Simulation summary

formula	symmetry	functional	remark	energy of mixing from Ta5As4 and Ta5Sb4 in the I4/m structure [meV/atom]
Ta$_5$SbAs$_3$	Cm, monoclinic	revPBE	doubtful: it includes the strain energy of another functional's geometry	0.662